Computed values

Q: What does r²SCAN give for LiAcAgGe2 (I-4m2)?
A: The plasma frequency is 4.00 eV, the Fermi velocity vF (rms) is 7.02 ×10⁵ m/s, the λ × ρ0 is 22.5 ×10⁻¹⁶ Ω m², the ħω_p,min is 3.76 eV, the Drude plasma energy (maximum over directions) is 4.12 eV and the best-axis ρλ is 21.4 ×10⁻¹⁶ Ω m².

Q: What does r²SCAN+U give for ThPuBr6 (#148)?
A: The magnitude of CQ(Br) is 81.9 MHz and the highest nuclear quadrupole resonance frequency of bromine is 41.9 MHz.

Q: What does r²SCAN give for Na2ZnGeO4 (#10)?
A: The density ρ is 4.98 g cm⁻³, the energy relative to the most stable decomposition products is 88 meV atom⁻¹ and the atomization energy per atom is 4.16 eV atom⁻¹.

Task: estimate the r²SCAN+rVV10 result for C15H15NO6S (#2).
Answer: average Bader volume per C atom 9.4 Å3, average Bader volume per H atom 6.2 Å3, average Bader volume per O atom 16.7 Å3, average Bader volume per N atom 13.4 Å3 and average Bader volume per S atom 5.9 Å3

Task: estimate the GGA-PBEsol result for Fe3CoPdCu (#156).
Answer: G_Hill 69.27 GPa, modulus of elasticity (Hill average) 186.1 GPa, single-crystal elastic constant C11 341.2 GPa, single-crystal elastic constant C12 144.9 GPa, single-crystal elastic constant C13 112.6 GPa and single-crystal elastic constant C33 357.6 GPa

Q: What does r²SCAN give for the (311) surface of MoCr (#227) (7.2 Å slab)?
A: The WF is 3.98 eV.

Q: What does r²SCAN give for Li6HfZr2N6 (P-31m)?
A: The electron effective mass for density of states calculations is 2.8 m_e, the effective DOS Nc (T = 300 K) is 1.2e+20 cm^-3, the energy separation between the two lowest conduction bands is 0.36 eV, the effective hole mass is 0.63 m_e, the mh* (DOS) is 1.4 m_e and the hole effective density of states (Nv) at 300 K is 4.2e+19 cm^-3.

Task: estimate the r²SCAN result for Zn5TeSe4 (I-4m2) (at 600 K).
Answer: cubic force at classical thermal amplitudes (% of harmonic) 30, Γ_4ph as a percentage of Γ_total for heat-carrying phonons 27 and coherence contribution to lattice thermal conductivity in percent 5

Q: What does r²SCAN with spin–orbit coupling give for Nb5Cr4Fe (#123)?
A: The Fe orbital magnetic moment (spin quantization axis along c) is 0.025 μB.

Q: What does GGA-PBEsol give for Mg3IrO6 (#148) (-1% (0001) biaxial strain)?
A: The volume is 10.7 A^3/atom.

Q: What does r²SCAN give for Sr2YCu2AlO7 (Ima2) (at 600 K)?
A: The lattice thermal conductivity is 1.8 W/m·K, the isotope-pure lattice thermal conductivity (LTC) is 1.8 W/m·K, the lattice thermal conductivity at a grain size of 100 nm is 1.7 W/m·K, the lattice contribution to the thermal diffusivity is 0.60 mm²/s, the heat capacity at constant volume (Cv) is 3.05 MJ/(m³ K) and the mode-heat-capacity-weighted average anharmonic linewidth as a percentage of frequency is 7.3.

Task: estimate the HSE06+D3(BJ)-ATM result for a neutral V-on-Mo antisite in MoVSe4 (P-6m2) (24-atom cell).
Answer: total magnetization of the cell 4.988 μB and largest local magnetic moment (spin contribution) 1.278 μB

Q: What does r²SCAN+rVV10 give for the 121Sb Mössbauer effect in FrHgSbTe3 (#11)?
A: The Sb Mössbauer isomer shift with respect to InSb is -6.55 mm/s, the quadrupolar coupling constant at the Sb nucleus is 3.75 mm/s, the zz component of the Sb electric-field-gradient tensor in its principal axis system is -8.56 ×10²¹ V/m² and the asymmetry parameter of the electric field gradient at Sb is 0.17.

Task: estimate the r²SCAN result for Li3NbO4 (#12).
Answer: average Bader volume per Li atom 3.0 Å3, average Bader volume per Nb atom 8.8 Å3 and average Bader volume per O atom 14.2 Å3

Q: What does r²SCAN give for Fe2Sb (#139)?
A: The average Bader volume per Fe atom is 12.3 Å3 and the average Bader volume per Sb atom is 24.6 Å3.

Q: What does r²SCAN+rVV10 give for Cs2AgCl3 (#62)?
A: The bulk modulus divided by modulus of rigidity is 2.51, the longitudinal speed of sound is 2.72 km/s, the sound velocity vT (shear mode) is 1.39 km/s, the average elastic wave velocity vm is 1.56 km/s, the Debye temperature (ΘD) is 144 K and the minimum lattice thermal conductivity κ_min is 0.29 W/m·K.

Task: estimate the GGA-PBEsol result for Ti5Nb (#38).
Answer: volume 16.8 A^3/atom

Q: What does r²SCAN give for the (104) surface of FeSi (#14)?
A: The E_surf is 2.01 J/m^2.

Task: estimate the r²SCAN+U result for SrLa2Co3O9 (#2).
Answer: resistivity × MFP, worst axis 54.5 ×10⁻¹⁶ Ω m² and current spin polarisation P 100 %

Q: What does r²SCAN+U+rVV10 give for Fe2(TeO3)Cl2 (#11)?
A: The n(Fe 3d) per atom summed over filled states is 6.2, the centroid of the occupied Fe 3d PDOS (E_VBM = 0) is -3.35 eV, the n(O 2p) per atom summed over filled states is 5.1, the centroid of the occupied O 2p PDOS (E_VBM = 0) is -4.01 eV, the n(Te 5s) per atom summed over filled states is 1.4 and the centroid of the occupied Te 5s PDOS (E_VBM = 0) is -9.12 eV.

Q: What does r²SCAN give for Bi4B6O15 (C2/c)?
A: The n(Bi 6s) per atom summed over filled states is 1.9, the centroid of the occupied Bi 6s PDOS (E_VBM = 0) is -8.18 eV, the n(Bi 6p) per atom summed over filled states is 1.3, the centroid of the occupied Bi 6p PDOS (E_VBM = 0) is -3.89 eV, the n(B 2p) per atom summed over filled states is 1.0 and the centroid of the occupied B 2p PDOS (E_VBM = 0) is -5.77 eV.

Q: What does r²SCAN give for Ag14AlSi (#38)?
A: The volume is 17.0 A^3/atom.

Task: estimate the r²SCAN with HSE06 band edges result for the Te_Sb defect in sarabauite CaSb10O10S6 (8f position, fractional coordinates 0.23, 0.41, 0.13, synthesis conditions most favouring the defect) (remark: The perfect crystal gains by a distortion that a defect or a carrier set off in another calculation, so it is probably unstable at 0 K, and these numbers are for the undistorted form).
Answer: E_f(q = +1, EF = E_VBM) -0.18 eV, E_f(q = 0, EF = E_VBM) 1.13 eV and E_f(q = -1, EF = E_VBM) 2.14 eV

Task: estimate the r²SCAN result for Ba2PdPtGe6 (Amm2).
Answer: DOS within ~0.2 eV of EF 0.345 states/eV per atom, G_Hill 42.62 GPa, modulus of elasticity (Hill average) 108.3 GPa, ν (Hill average) 0.271, isotropic aggregate VP 4.192 km/s and transverse elastic wave velocity in the polycrystal 2.349 km/s

Task: estimate the r²SCAN result for CaPt4In2Sn (R-3m) (remark: doubtful: it relaxed to a cell whose proportions differ from the given one's by over 8%; without LO-TO splitting).
Answer: highest phonon wavenumber at q = 0 (without LO–TO splitting) 210 cm^-1

Task: estimate the OFR2 result for CaIn2Si2 (P-3m1).
Answer: computed band gap Eg 0.00 eV

Task: estimate the HSE result for calcium ferrite-type NaMn2O4.
Answer: largest absolute integrated magnetization in any Mn atomic sphere 3.31 μB

Task: estimate the r²SCAN+rVV10 result for K2La2SnS6 (C2/m).
Answer: b-axis electron effective mass 0.63 m_e, electron effective mass at 2° from the a axis 0.65 m_e and electron effective mass at 2° from the normal to the ab plane 8.2 m_e

Task: estimate the r²SCAN result for Cu2NiS3 (#9).
Answer: second-order elastic constant C46 -9.9 GPa

Task: estimate the HSE result for K4InO3 (#2).
Answer: computed minimum direct band gap 2.73 eV and bandgap calculated with spin–orbit coupling (SOC) 2.64 eV

Task: estimate the PBE0 result for cubic CdO2 (Pa-3).
Answer: computed minimum direct band gap 3.85 eV, density ρ 6.39 g cm⁻³ and energy relative to the most stable decomposition products 177 meV atom⁻¹

Task: estimate the MN15 result for CaBi2O6 (#162) (-0.5% (10-10) biaxial strain).
Answer: computed band gap Eg 4.43 eV